With HSE12, we obtain for MgCa5Te5S [Cm] ((100)-plane biaxial strain: +1.5%) a calculated energy band gap of 2.64 eV.
With r2SCAN meta-GGA, we obtain for hafnium cobalt telluride (Hf6CoTe2) [P-62m] a d_NN(Hf–Co) of 2.55 Å and a d_NN(Hf–Te) of 2.95 Å.